We ran r²SCAN on Ho₇Rh₃ intermetallic in P6₃mc, hexagonal and found that its energy above hull is 4 meV/atom, its states at Fermi level is 0.55 per eV per atom, its unenhanced Sommerfeld coefficient is 12.9 mJ/(mol K²) and its density is 9.76 g/cm³. We ran r2SCAN, quasi-harmonic to first order, at constant pressure, with the electrons' part, if any on BaSi₆N₈ in Imm2, orthorhombic and found that its heat capacity at constant pressure at 300 K by r2SCAN is 219 J/(mol K). We ran r²SCAN on TiPS in Immm, orthorhombic and found that its energy above hull is 21 meV/atom, its cohesive energy is 4.86 eV/atom, its states at Fermi level is 0.13 per eV per atom, its unenhanced Sommerfeld coefficient is 0.90 mJ/(mol K²) and its density is 3.97 g/cm³. We ran r²SCAN on CuAu₆Al intermetallic in Cmmm, orthorhombic and found that its energy above hull is 48 meV/atom, its cohesive energy is 3.61 eV/atom, its states at Fermi level is 0.27 per eV per atom, its unenhanced Sommerfeld coefficient is 5.04 mJ/(mol K²), its density is 15.97 g/cm³ and its formation energy with spin-orbit coupling is -0.114 eV/atom. We ran PBEsol+DMFT on Mn₂AlB₂ MAB phase (-2.4% (100) biaxial strain) and found that its electronic heat capacity coefficient γ is 13.395 mJ/(mol K²). We ran r²SCAN on Sm₃DyHo₄ intermetallic in Pmn2₁, orthorhombic and found that its states at Fermi level is 0.95 per eV per atom, its unenhanced Sommerfeld coefficient is 17.84 mJ/(mol K²), its density is 8.01 g/cm³ and its net moment without 4f moments is 4.62 μB per formula unit. When the (101) surface of Ta3WRu2 in P4/mmm (9.0 Å film) is calculated with PBEsol+DMFT, the electronic heat capacity coefficient γ is 12.498 mJ/(mol K²). We ran r²SCAN on Y₄Co₃Ni intermetallic in Pmm2, orthorhombic and found that its energy above hull is 39 meV/atom, its cohesive energy is 4.56 eV/atom, its states at Fermi level is 0.45 per eV per atom, its unenhanced Sommerfeld coefficient is 8.40 mJ/(mol K²) and its density is 5.93 g/cm³.